Simulation summary

formula  space group  system  method  remark  result  observed
HgF  F-43m  -  r²SCAN+D3(BJ)  -  enthalpy of formation -0.88 eV per atom  Hg2F2 (I4/mmm): formation enthalpy = -485 kJ/mol, or -1.257 eV/atom
Ca2MnTeO6  Fm-3m, No. 225  -  HSE12  not the ground state; doubtful  hole effective mass mh* harmonically averaged over directions 0.800 m0  -
La3LuCu2O8  P4mm  -  r2SCAN  -  distance between the nearest copper and oxygen atoms 1.97 Å; distance between the nearest lutetium and oxygen atoms 2.24 Å; distance between the nearest lanthanum and oxygen atoms 2.35 Å  -
Fe5Sn  P-3m1, No. 164  -  r2SCAN  -  Fermi-level density of states 0.56 per eV per atom  -
LaNi2Au3  P6/mmm, No. 191  -  r2SCAN  -  free-carrier plasma frequency 3.28 eV; vF,rms 5.07 ×10⁵ m/s; bulk resistivity × electron mean free path 25.3 ×10⁻¹⁶ Ω m²; plasma frequency along the direction where it is lowest 3.18 eV; plasma frequency along the direction where it is highest 3.45 eV; ρ × λ (best axis) 22.6 ×10⁻¹⁶ Ω m²  -
SrIn2S4  Fddd  Mg on In's site, site 32h at 0.09 0 0.95  r²SCAN+rVV10 with HSE06 band edges  further charges may be stable  number of unpaired electrons (q = 0) 1; number of unpaired electrons (q = -1) 0.00  -
I-4 Zr3Te(100) on Fd-3m C(100)  -  -  r²SCAN+rVV10  -  shortest film–substrate distance 2.13 Å  -
Sc4BiPTe2  P2/m, No. 10  -  r2SCAN  -  free-carrier plasma frequency 3.02 eV; vF,rms 4.02 ×10⁵ m/s; bulk resistivity × electron mean free path 22.7 ×10⁻¹⁶ Ω m²; plasma frequency along the direction where it is lowest 2.44 eV; plasma frequency along the direction where it is highest 3.59 eV; ρ × λ (best axis) 16.4 ×10⁻¹⁶ Ω m²  -